Calculated properties

NbNiRh2 (R-3m) | r2SCAN meta-GGA | cell volume (hexagonal axes): 497.2 Å³ | number of atoms in the cell: 36 | volume per atom: 13.81 Å³
Rh₄Ni₂In₂BC (I4/mmm) | r2SCAN meta-GGA | unit cell volume: 260.4 Å³ | number of atoms in the cell: 20
cubic SrHfO3 (Pm-3m) | SevenNet-l3i5 (machine-learned potential) | unit cell volume (Z = 1): 70.99 Å³
Sr₂AuIn (Amm2) | r²SCAN+SOC | cell volume: 260.3 Å³ | number of formula units Z: 2
SrMg2P2O8 (R-3) | SevenNet-0 (machine-learned potential) | cell volume (hexagonal axes, Z = 3): 461.2 Å³ | volume per atom: 11.83 Å³
NbRhNi (I4mm) | OFR2 | unit cell volume: 83.77 Å³ | number of formula units Z: 2
Na2AlGaS4 (I-4) | PET-OMAD-S (machine-learned potential) | volume of the conventional unit cell: 358.6 Å³ | number of formula units Z: 2 | volume per atom: 22.41 Å³
Al₄Si₃O₁₂ (I4̄3d) | HSE06 hybrid DFT | volume of the unit cell: 1677 Å³ | number of atoms in the cell: 76
Pt₂Si (I4/mmm) | vdW-DF3-opt2 | unit cell volume (6 atoms): 93.54 Å³ | volume per atom: 15.59 Å³
SO₂ (P2₁2₁2₁) | rVV10 | volume of the unit cell: 204.6 Å³ | number of formula units Z: 4
CaLaTeSe (R3m) | rev-vdW-DF2 | cell volume (hexagonal axes): 360.1 Å³ | number of formula units Z: 3
Y2Zn2Pb (P4/mbm) | DFT (PBEsol) | unit cell volume: 224.9 Å³ | number of atoms in the cell: 10 | volume per atom: 22.49 Å³